{"formula": "Ti2NbTl", "sg": "Cmcm", "xc": "r2SCAN", "shear modulus [GPa]": 53, "Young's modulus [GPa]": 139}
{"formula": "Ba4GeAs4", "sg": "P42/nmc", "xc": "r²SCAN+rVV10", "shear modulus [GPa]": 20.9, "Young's modulus [GPa]": 53.3, "Poisson ratio": 0.28, "density [g/cm³]": 5.09, "hydrostatic bulk modulus [GPa]": 40.0, "universal anisotropy index": 0.66, "expt.": "Ba4GeAs4 (P-43n): density 5.04 g/cm³ (single crystal, measured density)"}
{"formula": "ScNiIr2", "sg": "P4/mmm", "xc": "r2SCAN", "shear modulus [GPa]": 113, "Young's modulus [GPa]": 291, "Poisson ratio": 0.29, "density [g/cm³]": 14.3, "hydrostatic bulk modulus [GPa]": 228, "universal anisotropy index": 0.61}
{"formula": "lithium orthomolybdate", "sg": "R-3", "xc": "r2SCAN", "shear modulus [GPa]": 18.2, "Young's modulus [GPa]": 48.4, "Poisson ratio": 0.33, "density [g/cm³]": 3.07, "hydrostatic bulk modulus [GPa]": 47.0, "universal anisotropy index": 0.42, "expt.": "density 3.03 g/cm³ (single crystal)"}
{"formula": "MgZr3As4", "sg": "Cmmm", "xc": "r2SCAN", "shear modulus [GPa]": 61.6, "Young's modulus [GPa]": 155, "Poisson ratio": 0.26, "density [g/cm³]": 6.07, "hydrostatic bulk modulus [GPa]": 107, "universal anisotropy index": 0.85}
{"formula": "Zr3Pt4Si4", "sg": "Immm", "xc": "r2SCAN", "shear modulus [GPa]": 97.8, "Young's modulus [GPa]": 252, "Poisson ratio": 0.29, "density [g/cm³]": 10.8, "hydrostatic bulk modulus [GPa]": 198, "universal anisotropy index": 0.05}
{"formula": "CaMgSiS4", "sg": "Pnma", "xc": "r2SCAN", "shear modulus [GPa]": 22, "Young's modulus [GPa]": 59}
{"formula": "Zn2(O2)F4", "sg": "C2/m", "xc": "r²SCAN+rVV10", "shear modulus [GPa]": 10.4, "Young's modulus [GPa]": 27.0, "Poisson ratio": 0.30, "density [g/cm³]": 3.28, "hydrostatic bulk modulus [GPa]": 13.6, "universal anisotropy index": 14}
{"formula": "Co2NiPtAl4", "sg": "R-3m", "xc": "r2SCAN", "shear modulus [GPa]": 102, "Young's modulus [GPa]": 256, "Poisson ratio": 0.26, "density [g/cm³]": 8.01, "hydrostatic bulk modulus [GPa]": 177, "universal anisotropy index": 0.56}
{"formula": "LaZr2N4", "sg": "Fd-3m", "xc": "r2SCAN", "shear modulus [GPa]": 47, "Young's modulus [GPa]": 128}
{"formula": "RbRe3Br10", "sg": "C2/m", "xc": "r²SCAN+rVV10", "shear modulus [GPa]": 6.5, "Young's modulus [GPa]": 17.3, "Poisson ratio": 0.33, "density [g/cm³]": 5.89, "hydrostatic bulk modulus [GPa]": 15.5, "universal anisotropy index": 2.7}
{"formula": "Co(BrO4)2·6H2O", "sg": "P-3m1", "xc": "r²SCAN+rVV10", "shear modulus [GPa]": 13.6, "Young's modulus [GPa]": 34.0, "Poisson ratio": 0.25, "density [g/cm³]": 2.70, "hydrostatic bulk modulus [GPa]": 17.0, "universal anisotropy index": 1.9}
{"formula": "SrCa2GeS4", "sg": "P3m1", "xc": "r2SCAN", "shear modulus [GPa]": 29, "Young's modulus [GPa]": 73}
{"formula": "Eu3Al2P4", "sg": "C2/c", "xc": "r2SCAN", "shear modulus [GPa]": 35.6, "Young's modulus [GPa]": 88.5, "Poisson ratio": 0.24, "density [g/cm³]": 4.97, "hydrostatic bulk modulus [GPa]": 56.8, "universal anisotropy index": 0.51, "expt.": "Eu3Al2P4 (phase not stated): density 4.858 g/cm³ (single crystal, 200 K, X-ray density, X-ray diffraction)"}
{"formula": "SrYRh2In4", "sg": "Amm2", "xc": "r2SCAN", "shear modulus [GPa]": 28.6, "Young's modulus [GPa]": 76.6, "Poisson ratio": 0.34, "density [g/cm³]": 7.72, "hydrostatic bulk modulus [GPa]": 77.3, "universal anisotropy index": 1.8}
{"formula": "SrGa2Sb2", "sg": "R-3m", "xc": "r2SCAN", "shear modulus [GPa]": 30, "Young's modulus [GPa]": 74}